r²SCAN run on BaMnFeS4 [C2/m] finished: density = 3.63 g/cm³, energy above competing phases = 307 meV/atom, cohesive energy = 4.08 eV/atom
r²SCAN run on AgGa2Sn [C2/c] finished: density = 7.31 g/cm³
r²SCAN run on NiSbO4 [Cmmm] finished: density = 6.48 g/cm³, energy above competing phases = 79 meV/atom, cohesive energy = 4.38 eV/atom, states at Fermi level = 0.23 per eV per atom
HSE06 run on Rb2Al3 [I4/mmm] finished: density = 2.571 g/cm³, mean distance to the nearest neighbour = 3.059 Å, lattice constant a = 6.360 Å, lattice constant c = 16.09 Å, mean distance from Al to its 4 nearest neighbours = 2.698 Å
r²SCAN run on TmV31C31H [C2/m] finished: density = 6.07 g/cm³, energy above competing phases = 95 meV/atom, states at Fermi level = 0.51 per eV per atom
r²SCAN run on ordered Mg0.2Zn0.8S [I-4m2] finished: density = 3.674 g/cm³, mean distance to the nearest neighbour = 2.349 Å, lattice constant a = 3.845 Å, lattice constant c = 27.28 Å, mean distance from the S site to its 4 nearest neighbours = 2.358 Å
r²SCAN run on ordered Hf2CrZn0.5Cd0.5 [Pmmm], 1/1 superlattice finished: density = 11.46 g/cm³, mean distance to the nearest neighbour = 2.799 Å, lattice constant a = 3.269 Å, lattice constant b = 6.547 Å, lattice constant c = 6.739 Å, mean distance from Zn to its 14 nearest neighbours = 3.101 Å
r²SCAN run on ScHf3N4 [R-3m] finished: density = 11.47 g/cm³, energy above competing phases = 32 meV/atom, cohesive energy = 7.31 eV/atom, states at Fermi level = 0.26 per eV per atom
r2SCAN+U run on Gd2Ni2O5 [Ima2] finished: density = 7.59 g/cm³, energy above competing phases = 152 meV/atom
r2SCAN+U run on Ni3GeV4O16 [P-1] finished: density = 4.34 g/cm³, energy above competing phases = 66 meV/atom
r²SCAN run on MgHfTa [Cmme] finished: density = 10.3 g/cm³
r2SCAN+rVV10 run on melt-quenched amorphous Hf21Zr12.3O66.7 (remark: a learned potential made the glass) finished: density = 7.975 g/cm³, Young's modulus = 153.667 GPa, mean coordination of the cations = 6.415, mean bond length = 2.117 Å, formation energy = -3.704 eV/atom
r2SCAN+rVV10 run on BeSiAs2 [P-4m2] finished: density = 4.14 g/cm³, energy above competing phases = 7 meV/atom, cohesive energy = 4.00 eV/atom
r²SCAN run on La2TaNbN5 [Cmc21] finished: density = 8.18 g/cm³
HSE06+D3 run on XeCl2 (xenon dichloride) [I4/mmm] finished: density = 2.196 g/cm³, mean distance to the nearest neighbour = 2.525 Å, lattice constant a = 5.754 Å, lattice constant c = 9.236 Å
r2SCAN+rVV10 run on RbHg(NO3)Cl2 [P63/mmc] finished: density = 4.44 g/cm³, energy above competing phases = 1 meV/atom, cohesive energy = 3.21 eV/atom
r2SCAN+U+rVV10 run on CuMnVO4 [Cmcm] finished: density = 4.85 g/cm³, energy above competing phases = 19 meV/atom
r²SCAN run on Cr2RuB12 [Pnnm] finished: density = 4.86 g/cm³, energy above competing phases = 42 meV/atom, cohesive energy = 6.04 eV/atom, states at Fermi level = 0.13 per eV per atom
r²SCAN run on LaFe [Cmcm] finished: density = 6.531 g/cm³, mean distance to the nearest neighbour = 2.697 Å, lattice constant a = 4.399 Å, lattice constant b = 12.08 Å, lattice constant c = 3.728 Å, mean distance from the Fe site to its 9 nearest neighbours = 2.999 Å
HSE06 run on RbNCO [R3m] finished: density = 2.258 g/cm³, mean distance to the nearest neighbour = 1.641 Å, lattice constant a = 4.454 Å, lattice constant c = 16.37 Å, mean distance from the Rb site to its 6 nearest neighbours = 2.990 Å
r2SCAN+rVV10 run on melt-quenched amorphous Si20.5Al9.2B6.4Ca4O42.5N17.3 (remark: a learned potential made the glass) finished: density = 2.684 g/cm³, Young's modulus = 115.300 GPa, mean coordination of the cations = 4.121, mean bond length = 1.795 Å, formation energy = -2.416 eV/atom
r²SCAN run on Fe7Al [P4/mmm] finished: density = 7.29 g/cm³, energy above competing phases = 9 meV/atom, cohesive energy = 4.63 eV/atom, states at Fermi level = 0.53 per eV per atom
r2SCAN+rVV10 run on melt-quenched amorphous Si27.7Ba10.2O55.3N6.8 (remark: a learned potential made the glass) finished: density = 3.500 g/cm³, Young's modulus = 64.122 GPa, mean coordination of the cations = 4.928, mean bond length = 2.136 Å, formation energy = -2.876 eV/atom
r²SCAN run on Sr3Ga2O6 [I4/mmm] finished: density = 5.53 g/cm³, energy above competing phases = 16 meV/atom, cohesive energy = 5.20 eV/atom